First-principles data

When tetragonal copper cadmium germanium sulfide (space group I-42m, no. 121) is calculated with HSE06 + SOC, the undoped Seebeck coefficient (a, 900 K) is -509 μV/K and the undoped Seebeck coefficient (c, 900 K) is -542 μV/K.

We ran r2SCAN shifted to the HSE06 gap on rhombohedral Li2CaCdCl6 (space group R3, no. 146) and found that its onset of direct absorption at 1 per μm is 5.80 eV, its calculated onset above band gap is 0.07 eV, its onset of direct absorption at 10 per μm is 6.14 eV, its direct absorption at 589 nm is 0.00 per μm and its efficiency of an ideal solar cell 0.5 μm thick by direct absorption is 0.0 %.

We ran r2SCAN shifted to the HSE06 gap on orthorhombic SrGeS2 (space group Pmc21, no. 26) and found that its refractive index at 589 nm (along a) is 3.71, its refractive index at 589 nm (along b) is 2.71 and its refractive index at 589 nm (along c) is 2.77.

We ran r2SCAN+U on BaFe3(CO3)4 (space group R3) and found that its volume is 11.3 Å³ per atom.